PBE gives LuScPt2 (space group Fm-3m) a conventional cell volume of 306.4 Å³, a number of formula units Z of 4 and a volume per atom of 19.15 Å³.
SOGGA gives AgCd2TlS4 (space group I-42m) a unit cell volume of 392.7 Å³ and a number of formula units Z of 2.